DFT results

## PrAsS (Pnma, orthorhombic)
r2SCAN meta-GGA results
avg. Bader charge (Pr): 1.86 e
avg. Bader charge (As): -0.54 e
avg. Bader charge (S): -1.32 e